Simulation summary

With r2SCAN+U, we obtain for MnIn₃O₆ (space group R-3, No. 148) a volume magnetization μ_0M of 0.37 T.

Calculations on Sc₈CoPt₂ (space group C2/m, No. 12) with r2SCAN yield a local magnetic moment on Co of -1.16 μB.

Calculations on CaZn₂O₃ (space group P3m1, No. 156) (at 3 GPa) with PBEsol yield a volume of 13.2 A^3/atom.

With r2SCAN, we obtain for Sc₂MgZn₁₆ (space group R3m, No. 160) a formation energy per atom of -0.21 eV atom⁻¹.

With r2SCAN, we obtain for Rb₅ScO₄ (space group Pmmn, No. 59) an E_above_hull of 28 meV per atom, an atomisation energy per atom of 3.76 eV atom⁻¹ and a theoretical density of 3.77 g cm⁻³.

With r2SCAN+rVV10, we obtain for Al₂SbAs (space group I-42d, No. 122) a theoretical density of 4.04 g cm⁻³, an E_compound − E_competing phases of 18 meV per atom and an atomisation energy per atom of 3.74 eV atom⁻¹.

Calculations on PdPt6Ag (space group Amm2) with r2SCAN yield a CIE 1976 lightness of 86, a CIELAB a* (+ red, − green) of 2, a CIELAB b* (+ yellow, − blue) of 4 and a C*_ab of 4.

With the RPA on parting layers (on PBEsol's orbitals, with r2SCAN+rVV10's spacing and relaxation), we obtain for BiSnO2Cl (space group I4mm) an ACFDT-RPA exfoliation energy E_exf of 24.9 meV Å⁻².

With r2SCAN, we obtain for SrAl₂As₂O₇ (space group R32, No. 155) a basal-plane hole effective mass of 25 m₀ and a c-axis hole effective mass of 3.7 m₀.

Calculations on holes in Cu₃AsSe₂S₂ (space group Fmm2, No. 42) with r2SCAN+SOC (remark: The undoped crystal's own electrons and holes change the coefficient by 10 μV/K or more up to 10²¹ per cm³ at 300 K, up to 10²¹ at 600 K and up to 10²¹ at 900 K, and the second set's often at heavier doping and lower temperature too. Those values hang on the overlap, and on giving electrons and holes the same relaxation time. r2SCAN can close a real gap) yield a Seebeck coefficient (1e+18 cm⁻³ doping, 300 K) of 29 uV/K, a Seebeck coefficient (1e+19 cm⁻³ doping, 300 K) of 30 uV/K, a Seebeck coefficient (1e+20 cm⁻³ doping, 300 K) of 32 uV/K and a Seebeck coefficient (1e+21 cm⁻³ doping, 300 K) of 36 uV/K.

Calculations on Cs₂YbBr₂F₂ (space group I4/mmm, No. 139) with r2SCAN+SOC yield a valence-band spin splitting of 0.00 meV, a linear-in-k valence-band spin-splitting parameter of 0.00 eV Å, a conduction-band spin splitting Δ_c of 0.00 meV and a SOC-induced spin-splitting parameter α (conduction band) of 0.00 eV Å.

Calculations on CaMnC (space group P4/nmm, No. 129) with r2SCAN+rVV10 yield a Mn quadrupolar coupling magnitude of 44.1 MHz, a highest NQR transition frequency for Mn of 13.2 MHz, a main component V_zz of the EFG tensor at C of 0.74 ×10²¹ V/m² and a η_Q(C) of 0.00.

With r2SCAN, we obtain for Cu₂ZnSiSe₂S₂ (space group C2, No. 5) (calculated at 300 K) a lattice thermal conductivity of 5.7 W/mK, an isotopically pure κ_ph of 5.8 W/mK, a lattice thermal conductivity at a crystallite size of 100 nm of 2.3 W/mK, a phonon thermal diffusivity D_ph of 3.0 mm²/s, a C_V of 1.93 MJ/(m³ K) and a heat-capacity-weighted phonon–phonon linewidth in per cent of frequency of 2.4.

With r2SCAN+rVV10, we obtain for CuZrI6 (space group C2) a hole effective mass m_h* at 19° from the (001) normal of 1.9 m₀, a hole mass 19° off the a-axis of 3.1 m₀ and a hole mass along the b-axis of 11 m₀.

Calculations on substitutional Sn on the Bi site (Sn_Bi) in Aurivillius-phase SrBi₂Nb₂O₉ (space group Cmc2₁, No. 36) with HSE06 yield a charge-state transition level (+/−) referenced to the VBM of 2.46 eV and a charge-state transition level (+/−) under the CBM of 1.17 eV.

With HSE06, we obtain for the (100) surface of CuZn2Al (space group I4/mmm) (3.8 Å film) a DOS near E_F (about ±0.2 eV) of 0.413 states/eV per atom.

With r2SCAN, we obtain for BaSnTeO₆ (space group P-31c, No. 163) a Frohlich constant for electrons of 2.49, a conduction-band polaron binding energy of 124 meV, an electron-polaron mass m_pol of 0.76 m₀, a Fröhlich electron-phonon coupling parameter for holes of 9.83 and an average longitudinal optical (LO) phonon energy of 48 meV.

Calculations on MnNiRuZn (space group P4mm) with r2SCAN (remark: metallic, and in good metals electrons carry most of the heat) yield a K/μ of 2.13, a longitudinal acoustic velocity of 5.58 km/s, a shear wave velocity of 3.00 km/s, a Debye-averaged speed of sound of 3.35 km/s, a characteristic Debye temperature Θ of 428 K and a minimum lattice thermal conductivity κ_min of 1.2 W/mK.

With r2SCAN with HSE06 band edges, we obtain for a Hf antisite on the Cu site (Hf_Cu) in Cu₂HfSe₃ (space group C2/m, No. 12) (lattice site 4i, frac. coords [0.04, 0, 0.16]) (remark: further charges may be stable) a charge-state transition level (3+/2+) referenced to the VBM of 0.50 eV and a charge-state transition level (3+/2+) under the CBM of 0.77 eV.

Calculations on Ba2PdUO6 (space group C2/m) with r2SCAN yield a minimum uranium–oxygen bond distance d_min of 1.99 Å, a minimum palladium–oxygen bond distance d_min of 2.02 Å and a minimum barium–oxygen bond distance d_min of 2.63 Å.

Calculations on Rh₂AuGa (space group P4/mmm, No. 123) with r2SCAN yield an elastic stiffness constant C11 of 266 GPa, an elastic stiffness constant C12 of 156 GPa, an elastic stiffness constant C13 of 171 GPa, an elastic stiffness constant C33 of 256 GPa, an elastic stiffness constant C44 of 95.0 GPa and an elastic stiffness constant C66 of 76.7 GPa.

Calculations on KTl₂AuO₂ (space group Pnnm, No. 58) with r2SCAN+rVV10 yield a volume of 22.3 A^3/atom.

Calculations on HfZr₂N₄ (space group Pnma, No. 62) with r2SCANh yield a calculated band gap of 0.65 eV.

Calculations on Ru₂Zn₂P (space group P4/mbm, No. 127) with r2SCAN yield an electron occupation of the 4d subshell per ruthenium atom of 7.7, a normalized first moment of the occupied Ru 4d projected density of states about E_F of -2.84 eV, an electron occupation of the 3d subshell per zinc atom of 10, a normalized first moment of the occupied Zn 3d projected density of states about E_F of -7.53 eV, an electron occupation of the 3p subshell per phosphorus atom of 3.4 and a normalized first moment of the occupied P 3p projected density of states about E_F of -5.49 eV.